compound & symmetry & system & theory & DOS within ~0.4 eV of E$_{F}$ [states/eV per atom] \\
\hline
AgCu2Al5 & Cm & - & DFT-LDA & 0.284 \\
Hg6S2SeTe3 & C2/m & - & revTPSS & 0.472 \\
hexagonal Zr$_{3}$C$_{2}$Si & #194 & germanium substituting for silicon, 1-in-8 replacement & r²SCAN+SOC & 0.279 \\
tetragonal ordered Hf$_{5}$Zn$_{0.5}$Cd$_{0.5}$ & #139 & - & r²SCAN+SOC & 1.024 \\